First-principles data

Task: estimate the PET-OMat-S (machine-learned potential) result for CoRu3Pd4Si4 (I-42m) (remark: doubtful: the cell and its end members may not have kept one structure).
Answer: enthalpy of mixing ΔH_mix from the P4/nmm end members CoPdSi and RuPdSi 4.329 meV/atom

Task: estimate the r2SCAN result for Sc3Rh2Si3 (Cmcm).
Answer: enthalpy of formation -1.1 eV atom⁻¹

Task: estimate the HSE06 result for AcTaS4 (I41/amd).
Answer: calculated band gap 2.7 eV

Q: What does HSE06+SOC give for conduction electrons in AgCuGa2O4 (P-6m2)?
A: The highest power factor normalised by the relaxation time at room temperature is 2.9 ×10¹⁰ W/(m K² s), the highest power factor normalised by the relaxation time at 600 K is 7.6 ×10¹⁰ W/(m K² s) and the highest power factor normalised by the relaxation time at 900 K is 12 ×10¹⁰ W/(m K² s).

Task: estimate the HSE06 result for CaMgFe4O8 (P-31m).
Answer: magnetic moment 0.0 μB/atom

Q: What does r2SCAN give for FeCo3P4 (Pm)?
A: The elastic stiffness C44 is 139 GPa, the elastic stiffness C55 is 151 GPa, the elastic stiffness C66 is 131 GPa, the elastic stiffness C15 is 0.5 GPa, the elastic stiffness C25 is 3.4 GPa and the elastic stiffness C35 is -0.8 GPa.

Task: estimate the PET-OMAD-S (machine-learned potential) result for a neutral Pt vacancy in Pt2CuAl (Pmmm) (32-atom cell, from the pure elements).
Answer: energy of formation 2.0 eV

Q: What does DD-r²SCANH give for SnGe4O9 (C2)?
A: The calculated maximum gap around the Fermi energy is 5.573 eV and the calculated gap between the highest occupied and lowest unoccupied levels is 5.573 eV.